## ordered Hg0.5Zn0.5S0.5Te0.5 (I212121, #24)
Stillinger-Weber (force field) results
cell volume (16 atoms): 423.3 Å³

## stannite-type Cu2GeHgS4
hybrid DFT (HSE06) results
unit cell volume: 322.9 Å³
number of atoms in the cell: 16

## As4LaPd4Sr (C2/m, #12)
DFT (PBEsol) results
unit cell volume: 384.2 Å³
number of atoms in the cell: 20

## Hf5N4 (I4/m, #87)
DFT (r2SCAN) results
conventional cell volume (Z = 2): 231.2 Å³
volume per atom: 12.85 Å³

## AuPS2 (Pm, #6)
r2SCAN+D3(BJ) results
unit-cell volume (4 atoms): 87.19 Å³
volume per atom: 21.80 Å³

## CrGe2 (Pnma, #62)
PET-OMat-S (machine-learned potential) results
volume of the unit cell (Z = 4): 174.1 Å³

## C14 Laves phase Co2Ta
DFT (r2SCAN) results
volume of the unit cell: 148.1 Å³
number of atoms in the cell: 12

## Na3AsS3 (R3c)
vdW-DF-cx results
volume of the conventional unit cell (hexagonal axes, Z = 6): 932.6 Å³
volume per atom: 22.20 Å³